formula & space group & theory & result \\
\hline
TaAm2ScO7 & Imma & DFT-r2SCAN & unsigned quadrupole coupling constant (QCC) of Ta 2202 MHz; highest nuclear quadrupole resonance frequency of tantalum 466 MHz \\
In2ZnZr & P4/mmm & DFT-r2SCAN & unsigned quadrupole coupling constant (QCC) of Zn 14.2 MHz; highest nuclear quadrupole resonance frequency of zinc 4.25 MHz; In-site Vzz 14.3 ×10²¹ V/m²; asymmetry parameter of the electric field gradient at In 0.18; unsigned quadrupole coupling constant (QCC) of In 267 MHz; highest nuclear quadrupole resonance frequency of indium 44.3 MHz \\
NbInSrBaO6 & F-43m & DFT-r2SCAN & unsigned quadrupole coupling constant (QCC) of O 1.73 MHz; highest nuclear quadrupole resonance frequency of oxygen 0.505 MHz \\
Zr3NiRhPtAl3 & P-6 & DFT-r2SCAN & unsigned quadrupole coupling constant (QCC) of Ni 13.3 MHz; highest nuclear quadrupole resonance frequency of nickel 6.64 MHz; Rh-site Vzz 20.1 ×10²¹ V/m²; asymmetry parameter of the electric field gradient at Rh 0.00; Al-site Vzz 0.91 ×10²¹ V/m²; asymmetry parameter of the electric field gradient at Al 0.82 \\